Simulation summary

Compound & Symmetry & Theory & Result \\
\hline
Sr2CaZn6 & P6/mmm & r2SCAN & Vzz at the Sr nucleus -2.93 ×10²¹ V/m²; asymmetry parameter of the electric field gradient at Sr 0.00; size of the Sr NMR quadrupolar coupling CQ 21.6 MHz; position of the highest-frequency peak in the strontium NQR spectrum 3.61 MHz; Vzz at the Ca nucleus -0.41 ×10²¹ V/m²; asymmetry parameter of the electric field gradient at Ca 0.00 \\
TiNbCu & P2₁/m & r2SCAN & Vzz at the Ti nucleus 0.84 ×10²¹ V/m²; asymmetry parameter of the electric field gradient at Ti 0.47; size of the Ti NMR quadrupolar coupling CQ 5.02 MHz; position of the highest-frequency peak in the titanium NQR spectrum 1.05 MHz; Vzz at the Nb nucleus -8.94 ×10²¹ V/m²; asymmetry parameter of the electric field gradient at Nb 0.07 \\
Y₁₂Cu₆Al & Im-3 & r2SCAN & Vzz at the Al nucleus 0.00 ×10²¹ V/m² \\
LaMgZn₂Al & I-4m2 & r2SCAN & Vzz at the Al nucleus -0.68 ×10²¹ V/m²; asymmetry parameter of the electric field gradient at Al 0.00; size of the Al NMR quadrupolar coupling CQ 2.43 MHz; position of the highest-frequency peak in the aluminum NQR spectrum 0.728 MHz \\
HfZrNiSi₂ & C2/m & r2SCAN & Vzz at the Hf nucleus -5.16 ×10²¹ V/m²; asymmetry parameter of the electric field gradient at Hf 0.77; size of the Hf NMR quadrupolar coupling CQ 420 MHz; position of the highest-frequency peak in the hafnium NQR spectrum 84.4 MHz; Vzz at the Zr nucleus 3.78 ×10²¹ V/m²; asymmetry parameter of the electric field gradient at Zr 0.59 \\
La₈RuIr₂Pt & P2/m & r2SCAN & Vzz at the Ru nucleus -6.91 ×10²¹ V/m²; asymmetry parameter of the electric field gradient at Ru 0.41; size of the Ru NMR quadrupolar coupling CQ 76.8 MHz; position of the highest-frequency peak in the ruthenium NQR spectrum 22.4 MHz \\
C₁₂H₆O₂S₂ & P2₁/c & r2SCAN+rVV10 & Vzz at the O nucleus 14.3 ×10²¹ V/m²; asymmetry parameter of the electric field gradient at O 0.33; size of the O NMR quadrupolar coupling CQ 8.82 MHz; position of the highest-frequency peak in the oxygen NQR spectrum 2.59 MHz; Vzz at the S nucleus 18.8 ×10²¹ V/m²; asymmetry parameter of the electric field gradient at S 0.85 \\
KMgInI4 & P21/m & r2SCAN+rVV10 & Vzz at the K nucleus -0.63 ×10²¹ V/m²; asymmetry parameter of the electric field gradient at K 0.55; size of the K NMR quadrupolar coupling CQ 0.913 MHz; position of the highest-frequency peak in the potassium NQR spectrum 0.479 MHz; Vzz at the Mg nucleus 0.29 ×10²¹ V/m²; asymmetry parameter of the electric field gradient at Mg 0.51 \\